When TiNiSn (F-43m) is measured, the density is 7.14 g/cm³ (AgAsMg type, powder, X-ray density). When half-Heusler TiNiSn in F-43m is calculated with r²SCAN, the density is 7.27 g/cm³, the energy above the convex hull of competing phases is -144 meV/atom and the cohesive energy per atom is 4.78 eV/atom.